First-principles data

DFT (PBEsol) gives Pt6Ge2Si (P-62m) (+2% uniaxial strain along [1-100]) a density of electronic states g(E) within roughly 0.2 eV on either side of the Fermi level of 0.204 states/eV per atom.

DFT (PBE) gives NaSbO$_2$ (P2$_1$/c, No. 14) a crystal density of 3.52 g cm⁻³, an energy above the convex hull of competing phases of -14 meV per atom and an atomization energy per atom of 3.99 eV per atom.